First-principles data

Within PET-MAD-S 1.6 (machine-learned potential), ruthenium germanide (Ru2Ge3) (P-4c2, tetragonal) is found to have a cell volume V of 306.4 Å³, a number of formula units Z of 4 and a volume per atom of 15.32 Å³.
intermetallic AlCo2Ni (P4/mmm, tetragonal) was studied in DFT (PBEsol), where its unit cell volume (Z = 1) equals 43.88 Å³.